rhombohedral NiRa2Te3O12 (R-3m, #166) / r²SCAN+U / separation of the two highest valence bands in the VBM spin channel 0.00 eV
monoclinic AgYCaSe3 (P21/m, #11) / r²SCAN+rVV10 / Bader partial charge averaged over Ag sites 0.10 e / Bader partial charge averaged over Ca sites 1.53 e / Bader partial charge averaged over Y sites 1.95 e / Bader partial charge averaged over Se sites -1.19 e
Ba2AlBiAs (P21/m) / r²SCAN+rVV10 / wavelength of the reflectance dip 600 nm / reflectance at the dip minimum 28 %
tetragonal SnRh2Ti2 (P4/mbm, #127) / DFT-r2SCAN / number of 5p electrons per tin atom in filled states 2.9 / occupied Sn 5p band center relative to the Fermi level -3.65 eV
orthorhombic ZnMgSe2 (Pmm2, #25) / CAM-B3LYP / theoretical E_g 5.5 eV
tetragonal AlCr5V4 (P4/mmm, #123) / DFT-r2SCAN / ω_p 4.40 eV / square root of the mean-square Fermi velocity 3.51 ×10⁵ m/s / bulk resistivity × electron mean free path 9.83 ×10⁻¹⁶ Ω m² / minimum plasma frequency 1.98 eV / maximum plasma frequency 5.20 eV / electrical resistivity times electron mean free path (ρ·λ) for transport along the best axis 7.02 ×10⁻¹⁶ Ω m²
orthorhombic Zn4HgS3Se2 (Imm2, #44) / DFT (LDA) / cell volume per atom 21 Å3/atom
tetragonal Pa2AcCeO8 (I-4m2, #119) / DFT-r2SCAN / Bader partial charge averaged over Ce sites 2.20 e / Bader partial charge averaged over Ac sites 2.28 e / Bader partial charge averaged over Pa sites 2.95 e / Bader partial charge averaged over O sites -1.30 e
tetragonal ScY2CSb (P4/mmm, #123) / DFT-r2SCAN / ω_p 4.21 eV / square root of the mean-square Fermi velocity 4.73 ×10⁵ m/s / bulk resistivity × electron mean free path 13.7 ×10⁻¹⁶ Ω m² / minimum plasma frequency 4.21 eV / maximum plasma frequency 4.22 eV / electrical resistivity times electron mean free path (ρ·λ) for transport along the best axis 13.5 ×10⁻¹⁶ Ω m²
TiTaCr (Cmcm) / DFT-r2SCAN / crystallographic density D_x 9.85 g/cm^3 / ΔE vs. competing phases 64 meV atom⁻¹ / cohesive energy of the solid 5.32 eV/atom / Fermi-level density of states 0.59 per eV per atom
triclinic C4H14N2O7S2Zn (P-1, #2) / r²SCAN+rVV10 / principal EFG component V_zz at the Zn site 2.17 ×10²¹ V/m² / Zn-site field-gradient asymmetry parameter 0.50 / magnitude of the Zn quadrupole coupling constant 6.40 MHz / highest Zn NQR frequency 1.84 MHz
trigonal Sn7Mg12Ba2 (10-10) (P-3, #147), top layer Mg, then MgSn, from the bulk band edges / DFT-r2SCAN / conduction band minimum below the vacuum level 3.7 eV
monoclinic magnesium arsenate (P21/c, #14), conduction-band electrons / HSE06+SOC / highest power factor normalised by the relaxation time at 300 K 2.8 ×10¹⁰ W/(m K² s) / highest power factor normalised by the relaxation time at 600 K 7.8 ×10¹⁰ W/(m K² s) / highest power factor normalised by the relaxation time at 900 K 14 ×10¹⁰ W/(m K² s)
tetragonal strontium molybdate / DFT-r2SCAN / minimum surface energy among terminations of the (001) plane 0.523 J/m²
trigonal Sn3HfSSe7 (P3m1, #156), +1.2% (0001) biaxial strain / B3LYP / theoretical E_g 1.6 eV
monoclinic magnesium tungstate (11-1) (P2/c, #13), top layer O, then O and MgWO2, from the bulk band edges / DFT-HSE06 / conduction band minimum below the vacuum level 4.5 eV